Simulation summary

CaGeSiO5 in P212121 by r²SCAN => unit cell volume 355.2 Å³, number of atoms in the cell 32, volume per atom 11.10 Å³
In2B3P4As in R3m, rhombohedral by GGA-PBEsol => unit cell volume (hexagonal axes, 30 atoms) 501.5 Å³
Zr3Nb3Sn2Pb in P-62m, hexagonal by GGA-PBEsol => unit cell volume 188.4 Å³, number of atoms in the cell 9
LaPtSb in F-43m, cubic by GGA-PBEsol => unit cell volume 309.3 Å³, number of atoms in the cell 12, volume per atom 25.77 Å³
ordered W0.5Mo0.5N in Pmma, orthorhombic by PET-OMat-S (machine-learned potential) => unit cell volume (8 atoms) 80.97 Å³, volume per atom 10.12 Å³
BaIr2BP in I4mm by LDA => unit cell volume 178.5 Å³, number of atoms in the cell 10
rock-salt plutonium monophosphide by r²SCAN => unit cell volume 187.6 Å³, number of formula units Z 4
MnAl2GeO6 in R3, rhombohedral by GGA-PBEsol => unit cell volume (hexagonal axes) 280.8 Å³, number of atoms in the cell 30, volume per atom 9.359 Å³
Rb2CuAuCl6 in I4/mmm, tetragonal by HSE => unit cell volume (20 atoms) 577.7 Å³
Cu2CdHfTe4 in P-42m, tetragonal by r2SCAN+rVV10 => unit cell volume (8 atoms) 233.3 Å³
Na2MgSn2S6 in C2/m by r²SCAN => unit cell volume 488.2 Å³, number of atoms in the cell 22
tetragonal dimanganese antimonide by MS2 => unit cell volume (6 atoms) 97.80 Å³